Simulation summary

ZnHgTe2 (space group P-4m2)
functional: DFT-PBE
unit cell volume: 132.0 Å³
number of formula units Z: 1

Hf8Ti3Ta5Al12 (space group P6mm)
functional: DFT (r2SCAN)
unit cell volume: 494.2 Å³
number of atoms in the cell: 28

GaAlSb$_2$ (space group #115)
functional: LAK
unit cell volume: 122.8 Å³
number of atoms in the cell: 4
volume per atom: 30.70 Å³

PbGe (space group I-4m2)
functional: PET-MAD-S 1.6 (machine-learned potential)
unit cell volume (Z = 2): 104.0 Å³

Rb2BiSbAl2O7 (space group P3m1)
functional: DFT-PBE
unit cell volume: 250.5 Å³
number of formula units Z: 1

CoRu (space group #166)
functional: DFT-PBEsol
remark: not the ground state
unit cell volume (hexagonal axes, Z = 3): 71.09 Å³
volume per atom: 11.85 Å³

MgYCu (space group #189)
functional: PET-MAD-S 1.6 (machine-learned potential)
unit cell volume (Z = 3): 192.0 Å³

AlSnO2 (space group P-3)
functional: r2SCAN+rVV10
unit cell volume (Z = 6): 364.8 Å³
volume per atom: 15.20 Å³

Au$_2$PdSn$_2$Sb (space group #115)
functional: MACE-MPA-0 (machine-learned potential)
unit cell volume: 142.9 Å³
number of formula units Z: 1
volume per atom: 23.81 Å³

Sc$_7$N (space group #194)
functional: DFT (r2SCAN)
unit cell volume: 343.2 Å³
number of formula units Z: 2

MgRhCuSn (space group #216)
functional: HSE03
unit cell volume (Z = 4): 252.5 Å³
volume per atom: 15.78 Å³

In5AlP6 (space group P3m1)
functional: PET-MAD-S 1.6 (machine-learned potential)
unit cell volume: 297.9 Å³
number of atoms in the cell: 12

cubic GeTe (space group Fm-3m)
functional: HSE06+D3
unit cell volume: 201.1 Å³
number of atoms in the cell: 8

Hf2MoAu (space group P4/mmm)
functional: DFT-PBEsol
unit cell volume: 73.09 Å³
number of formula units Z: 1

CsCl-type CaPd (space group #221)
functional: DFT (r2SCAN)
unit cell volume: 43.41 Å³
number of formula units Z: 1

Mg$_3$ZnO$_4$ (space group #221)
functional: hybrid DFT (HSE06)
unit cell volume: 75.28 Å³
number of formula units Z: 1

WMoN$_2$ (space group #156)
functional: PET-OMAD-S (machine-learned potential)
unit cell volume: 158.7 Å³
number of formula units Z: 4

ordered GeS0.2Se0.2Te0.6 (space group #8)
functional: PBE0
unit cell volume: 514.6 Å³
number of atoms in the cell: 20

NbCo$_2$NiSi$_5$ (space group #156)
functional: GFN1-xTB (tight binding)
unit cell volume (Z = 1): 131.2 Å³

CaMg2Bi2 (space group P-3m1)
functional: PBE+D3
unit cell volume: 145.8 Å³
number of atoms in the cell: 5

SeS (selenium monosulfide) (space group #5)
functional: r2SCAN+rVV10
unit cell volume (Z = 4): 217.4 Å³

GaAl3As4 (space group I-42m)
functional: PET-OMAD-S (machine-learned potential)
unit cell volume (16 atoms): 366.0 Å³
volume per atom: 22.87 Å³

MgCd$_2$Zn$_2$O$_5$ (space group #119)
functional: DFT-PBEsol
unit cell volume: 269.4 Å³
number of formula units Z: 2

pyrite-type tin dioxide
functional: SevenNet-0 (machine-learned potential)
unit cell volume (Z = 4): 138.7 Å³

β-mercury sulfide
functional: rVV10
unit cell volume: 219.2 Å³
number of atoms in the cell: 8

YCoNiB2 (space group I-4m2)
functional: DFT (r2SCAN)
unit cell volume: 117.1 Å³
number of atoms in the cell: 10
volume per atom: 11.71 Å³

ZrRuSiN (space group #160)
functional: WC
unit cell volume (hexagonal axes, 12 atoms): 169.4 Å³

Sr$_2$LaScO$_5$ (space group #5)
functional: DFT (r2SCAN)
unit cell volume (Z = 4): 553.3 Å³
volume per atom: 15.37 Å³

Mg$_3$Ta$_4$O$_{12}$F$_2$ (space group #14)
functional: DFT (r2SCAN)
unit cell volume: 481.3 Å³
number of atoms in the cell: 42

SrCa$_3$Ge$_2$ (space group #26)
functional: DFT-PBEsol
unit cell volume: 340.3 Å³
number of formula units Z: 2

V2Mn2Ga (space group Pm)
functional: DFT (r2SCAN)
unit cell volume: 135.6 Å³
number of atoms in the cell: 10
volume per atom: 13.56 Å³

CrMoO$_6$ (space group #123)
functional: CHGNet 0.3.0 (machine-learned potential)
unit cell volume (8 atoms): 105.1 Å³